Calculated properties

GGA-PBEsol run on 2H-CuAlO2 finished: unit cell volume = 79.42 Å³, number of atoms in the cell = 8
GGA-PBEsol run on BaCuZnAl (R3m) finished: unit cell volume (hexagonal axes) = 278.6 Å³, number of atoms in the cell = 12
r²SCAN run on MgZnSe2 (Pmn21) finished: unit-cell volume = 195.8 Å³, number of formula units Z = 2
r²SCAN run on NpSi (Pnma) finished: volume of the conventional unit cell (8 atoms) = 180.8 Å³
Buckingham (force field) run on TiO2(B) finished: unit cell volume (24 atoms) = 286.5 Å³
r²SCAN run on CaGeTe2 (Fd-3m) finished: cell volume V = 1921 Å³, number of atoms in the cell = 64
r²SCAN run on Ba2Nb2O5 (I4/mmm) finished: volume of the conventional unit cell = 833.2 Å³, number of formula units Z = 6
HSEsol run on CsRb2PO4 (I-42m) finished: cell volume V (Z = 2) = 319.6 Å³
r²SCAN run on Na2AgCl3 (Immm) finished: volume of the unit cell (Z = 2) = 259.1 Å³, volume per atom = 21.59 Å³
r2SCAN+SOC run on Cu2GeTe3 (Imm2) finished: conventional cell volume (Z = 2) = 322.4 Å³, volume per atom = 26.86 Å³
PET-OMat-S (machine-learned potential) run on W4Re (R-3m) finished: conventional cell volume (hexagonal axes) = 239.3 Å³, number of atoms in the cell = 15, volume per atom = 15.96 Å³
r²SCAN run on Cs2Rh2Sn3O10 (C2/m) finished: cell volume = 478.0 Å³, number of atoms in the cell = 34
r²SCAN run on TiNiGeSi (Pmn2_1) finished: unit cell volume = 108.9 Å³, number of atoms in the cell = 8
r²SCAN run on PbIn9 (C2) finished: unit cell volume (20 atoms) = 539.5 Å³
GGA-PBE run on Fe3Co2Ni (Cmmm) finished: volume of the unit cell (12 atoms) = 138.0 Å³
PET-MAD-S 1.6+D3(BJ) (machine-learned potential) run on ScInN2 (I4_1/amd) finished: unit cell volume = 188.9 Å³, number of formula units Z = 4